Calculated properties

Task: estimate the r²SCAN+rVV10 shifted to the HSE06 gap result for C12H10CuN6O3 [P-1].
Answer: lowest photon energy with direct absorption coefficient α_dir ≥ 1 μm⁻¹ 3.33 eV, calculated offset of the absorption onset above the band gap 0.40 eV, lowest photon energy with direct absorption coefficient α_dir ≥ 10 μm⁻¹ 3.63 eV, coefficient of direct absorption for 589 nm light 0.00 per μm and ideal solar cell efficiency for a 0.5 μm thick absorber with direct absorption only 2.8 %

Q: What does r²SCAN+rVV10 shifted to the HSE06 gap give for C8H16Ba2O14 [P-1]?
A: The lowest photon energy with direct absorption coefficient α_dir ≥ 1 μm⁻¹ is 6.76 eV, the calculated offset of the absorption onset above the band gap is 0.43 eV, the lowest photon energy with direct absorption coefficient α_dir ≥ 10 μm⁻¹ is 7.18 eV, the coefficient of direct absorption for 589 nm light is 0.00 per μm and the ideal solar cell efficiency for a 0.5 μm thick absorber with direct absorption only is 0.0 %.

Task: estimate the r²SCAN+rVV10 shifted to the HSE06 gap result for r-boron monosulfide.
Answer: lowest photon energy with direct absorption coefficient α_dir ≥ 1 μm⁻¹ 4.28 eV, calculated offset of the absorption onset above the band gap 1.33 eV, lowest photon energy with direct absorption coefficient α_dir ≥ 10 μm⁻¹ 4.69 eV, coefficient of direct absorption for 589 nm light 0.00 per μm and ideal solar cell efficiency for a 0.5 μm thick absorber with direct absorption only 0.0 %

Q: What does r²SCAN shifted to the HSE06 gap give for Zn2InO2(PO4) [C2/c]?
A: The lowest photon energy with direct absorption coefficient α_dir ≥ 1 μm⁻¹ is 4.28 eV, the calculated offset of the absorption onset above the band gap is 0.21 eV, the lowest photon energy with direct absorption coefficient α_dir ≥ 10 μm⁻¹ is 5.67 eV, the coefficient of direct absorption for 589 nm light is 0.00 per μm and the ideal solar cell efficiency for a 0.5 μm thick absorber with direct absorption only is 0.0 %.